Computed values

According to hybrid DFT (HSE06), a defect pair of a sulfur-for-oxygen substitution and the potassium interstitial in α-quartz O2Si in P3221 (remark: S_O–K_i(+1) is lower with its parts further apart; the host may rearrange around S_O–K_i(0)) has a metastable (+/0) level relative to the valence band maximum of 7.10 eV and a metastable (+/0) level's depth below the conduction band minimum of 0.68 eV. According to r2SCAN+rVV10, Rb5CmO4 in Pmmn has an E_form of -1.79 eV atom⁻¹. At the DFT (r2SCAN) level, In3Ga4Sn4 in Amm2 shows an In-5s N(EF) per eV per In atom of 0.13, an In-5p N(EF) per eV per In atom of 0.28, a Ga-4s N(EF) per eV per Ga atom of 0.11, a Ga-4p N(EF) per eV per Ga atom of 0.27, a Sn-5s N(EF) per eV per Sn atom of 0.080 and a Sn-5p N(EF) per eV per Sn atom of 0.41. At the DFT (r2SCAN) level, Au2O4Sr in I41/a shows an energy above the convex hull of 0.0 meV per atom, an E_coh of 4.10 eV atom⁻¹, a density ρ of 9.22 g/cm^3 and a formation energy per atom including spin-orbit coupling of -1.271 eV atom⁻¹. According to hybrid DFT (HSE06), C on O's site in As2O5 in P212121 (site 4a at 0.21 0.22 0.25) (remark: further charges may be stable) has a (0/2-) level relative to the valence band maximum of 3.15 eV and a (0/2-) level's depth below the conduction band minimum of 0.62 eV. At the DFT (r2SCAN) level, Ca2NiO4 in I4/mmm shows a μ0M of 0.012 T. At the DFT (r2SCAN) level, GeLaNRu in P4/nmm shows a shortest Ge–N bond length of 1.91 angstrom, a shortest La–N bond length of 2.35 angstrom and a shortest Ru–Ge bond length of 2.41 angstrom. At the DFT (r2SCAN) level, B4HoW in Pbam shows a 44 component of the elastic stiffness tensor in Voigt notation of 218 GPa, a 55 component of the elastic stiffness tensor in Voigt notation of 216 GPa and a 66 component of the elastic stiffness tensor in Voigt notation of 224 GPa. According to hybrid DFT (HSE06), CsF5MgPd in Imma has a calculated band gap Eg of 3.12 eV. According to DFT (r2SCAN), GaPdRhSc in I-4m2 has a principal component of the electric field gradient at the scandium site of -0.69 ×10²¹ V/m², an asymmetry parameter of the electric field gradient at Sc of 0.00, an unsigned quadrupole coupling constant (QCC) of Sc of 3.67 MHz, a highest Sc NQR frequency of 0.786 MHz, a principal component of the electric field gradient at the rhodium site of 2.38 ×10²¹ V/m² and an asymmetry parameter of the electric field gradient at Rh of 0.00. According to r2SCAN+rVV10, CsTlBr4 in P212121 has an a-axis hole effective mass of 1.3 m_e and a hole effective mass along b of 12 m_e. At the DFT (r2SCAN) level, GeInMg4Pt2 in P-6m2 shows an E_form of -0.60 eV atom⁻¹.